formula; symmetry; system; method; remark; result; experiment
FeSrP2O7; P21/c; -; r²SCAN+U; -; "elastic stiffness constant C11 125 GPa; elastic stiffness constant C12 52.7 GPa; elastic stiffness constant C13 44.5 GPa; elastic stiffness constant C22 144 GPa; elastic stiffness constant C23 36.9 GPa; elastic stiffness constant C33 102 GPa"; -
In8AgLa2; P4/mmm; -; DFT-r2SCAN; -; K0 56 GPa; -
PtZr3C; Pnma; (120) slab; r²SCAN+rVV10; -; surface formation energy 2.5 J/m2; -
Bi4PbTe7; P-3m1; -; r²SCAN+rVV10; -; "pressure coefficient dω/dp of the highest optical phonon 2.5 cm-1/GPa; Grüneisen parameter γi of the highest-wavenumber mode 0.50; minimum mode Grüneisen parameter for frequencies at or above 50 cm-1 0.1; incompressibility 29 GPa"; -
SnPbGeCl6; P42nm; -; r²SCAN+rVV10; -; "first-neighbor distance r(Ge–Cl) 2.65 Å; first-neighbor distance r(Sn–Cl) 2.81 Å; first-neighbor distance r(Pb–Cl) 2.86 Å"; -
AgMgI3; R-3; -; DFT-r2SCAN; -; average volume per atom 35 Å3/atom; -
GaCo2Li3O6; P-3m1; -; r²SCAN+U; -; average volume per atom 8 Å3/atom; -
Im-3m Na(110) on I4/mmm WSi2(101), fit 4; -; -; r²SCAN+rVV10; -; "work of separation W_sep 1.60 J/m2; minimum atom–atom distance between film and substrate 2.75 Å; work function difference (Na minus WSi2) -2.20 eV"; -
GaZnPd2La; I-4m2; -; DFT-r2SCAN; -; "imaginary part of the dielectric constant due to interband transitions at 3 eV 10; imaginary part of the dielectric constant due to interband transitions at 5 eV 4.9"; -
Bi2Ge2S5; P-3m1; -; r²SCAN+rVV10; "has imaginary modes; without LO-TO splitting"; highest-frequency Γ mode without LO–TO splitting 281 cm-1; -
SnCs2Te3; Cmce; -; DFT-HSE06; -; calculated band gap 1.7 eV; -
Bi2NdO4I; P4/mmm; -; DFT-r2SCAN; -; "neodymium 5d occupation number per atom 1.1; centroid of the occupied Nd 5d PDOS (E_VBM = 0) -3.07 eV; bismuth 6s occupation number per atom 1.8; centroid of the occupied Bi 6s PDOS (E_VBM = 0) -8.70 eV; bismuth 6p occupation number per atom 1.5; centroid of the occupied Bi 6p PDOS (E_VBM = 0) -3.59 eV"; -
SnIrMnTi; F-43m; at T = 300 K; DFT-r2SCAN; -; "phonon frequency below which 50% of the heat is carried 40 cm-1; phonon frequency below which 90% of the heat is carried 124 cm-1"; -
Al5N2AsSb2; Cm; -; PET-MAD-S 1.6 (machine-learned potential); -; K0 89 GPa; -
SrCaSiO4; P21/c; random solid solution; DFT-r2SCAN; -; "mixing enthalpy ΔH_mix 12.0 meV/atom; regular solution parameter Ω 0.168 eV per shared site; density 3.96 g cm⁻³; relative volume of mixing ΔV_mix/V_Vegard 0.4 %"; -
Ca2Pd2In; C2/c; -; DFT-r2SCAN; -; E_f -0.8 eV per atom; -
Ni3Cu; P63/mmc; -; DFT-r2SCAN; -; density of states at the Fermi energy 0.76 per eV per atom; -
InSb2Se4; C2/m; C2/m order with 40% unlike pairs; rev-vdW-DF2; -; N(E) within ~0.4 eV of EF 0.368 states/eV per atom; -
Zr3PrF15; R3m; -; DFT-r2SCAN; signs depend on the cell's orientation; "second-order non-linear optical coefficient d33 -0.38 pm/V; second-order non-linear optical coefficient d22 -0.22 pm/V; second-order non-linear optical coefficient d31 0.14 pm/V"; -
ZnMg3Se2Te2; R3m; -; B1WC; -; average volume per atom 28 Å3/atom; -
Mg2Sb2O7; C2/m; -; DFT-HSE06; -; calculated band gap 4.1 eV; -
Ag2Mo3Te3O16; C2; -; DFT-HSE06; -; calculated band gap 3.3 eV; band gap = 2.85 eV
Zn3MgSe4; P-43m; -; r²SCAN+rVV10; -; E_f -1.0 eV per atom; -
Y2MgSe4; Aem2; -; DFT-HSE06; -; calculated band gap 3.0 eV; -